Calculated properties

When the (10-14) surface of ScTi4Mn2 (R-3m) is calculated with DFT-r2SCAN, the work function is 3.19 eV. We ran r2SCAN+rVV10 with HSE06 band edges on MgAl₂C₂(10-11) [P-3m1] with a CaO(100) [Fm-3m] overlayer, coincidence cell 2 and found that its valence offset (film less substrate) is -2.64 eV and its conduction offset (film less substrate) is 0.144 eV. We ran r2SCAN+rVV10 on C₉H₁₄Br₂N₄ (No. 11) and found that its mean Bader charge (C) is 0.55 e, its mean Bader charge (H) is 0.14 e, its mean Bader charge (N) is -1.34 e and its mean Bader charge (Br) is -0.76 e. When La2Rh3Ge (R-3m) is calculated with DFT-PBEsol, the density of states within about 0.2 eV of the Fermi level is 0.519 states/eV per atom, the shear modulus (Hill average) is 37.00 GPa, the Young's modulus (Hill average) is 101.8 GPa, the elastic constant C11 is 217.0 GPa, the elastic constant C12 is 72.67 GPa and the elastic constant C13 is 101.1 GPa. We ran DFT-r2SCAN on DyBO₃ (No. 62) and found that its volume is 10.6 Å³/atom. When Pt3Zn2Ga (Cmmm) is calculated with DFT-r2SCAN, the electrons per atom (filled shells, Ga 4p) is 2.5 and the band centre from the Fermi level (filled shells, Ga 4p) is -5.18 eV. We ran r2SCAN with HSE06 band edges on a Sr vacancy in Sr₄Nb₂O₉ (No. 176) (Wyckoff 4f, x = 1/3, y = 2/3, z = 0.14, chemical potentials most favourable to this defect) (remark: further charges may be stable) and found that its formation energy with Fermi level in mid gap is 0.93 eV. When ThCr2Si2-type BaRh2As2 (I4/mmm) is calculated with DFT-r2SCAN, the states at the Fermi level per eV per atom of its element (Ba 5d) is 0.68, the states at the Fermi level per eV per atom of its element (Rh 4d) is 0.74, the states at the Fermi level per eV per atom of its element (As 4s) is 0.037 and the states at the Fermi level per eV per atom of its element (As 4p) is 0.41.